Computed values

formula	symmetry	functional	result
FrGdHgS3	Cmcm	r²SCAN+rVV10	ΔE to next VB (same spin) 0.00 eV
Ca6Ni5O15	P21	r²SCAN+U	ΔE to next VB (same spin) 0.01 eV
O6RhSr3Yb	R-3c	r2SCAN meta-GGA	ΔE to next VB (same spin) 0.00 eV
Ag2Cs3F9Rb	P-3m1	r2SCAN meta-GGA	ΔE to next VB (same spin) 0.28 eV
MgNpO4	Cmmm	r2SCAN meta-GGA	ΔE to next VB (same spin) 0.52 eV
AgCl5NaPu	C2/c	r²SCAN+rVV10	ΔE to next VB (same spin) 0.00 eV; ΔE to VB top of opposite spin 1.49 eV
Na2Np3Te6Tl	C2/m	r²SCAN+rVV10	ΔE to next VB (same spin) 0.07 eV
AlF6PdRb	Pnma	r2SCAN meta-GGA	ΔE to next VB (same spin) 0.00 eV